{"compound": "pyrite-type SiP2", "space_group": "Pa-3", "method": "DFT-r2SCAN", "E_f [eV atom⁻¹]": -0.1}
{"compound": "IrCu4Ag4", "space_group": "I4/mmm", "method": "optB88-vdW", "remark": "doubtful: it includes the strain energy of another functional's geometry", "E_f [eV atom⁻¹]": 0.2}
{"compound": "Fe3Pt12Al", "space_group": "P4/mmm", "method": "DFT-r2SCAN", "E_f [eV atom⁻¹]": -0.4}
{"compound": "zincblende MgSe", "space_group": "F-43m", "method": "DFT (LDA)", "E_f [eV atom⁻¹]": -1.2, "experiment": "MgSe (NaCl type (B1), Fm-3m): formation enthalpy -272 kJ/mol (298 K)"}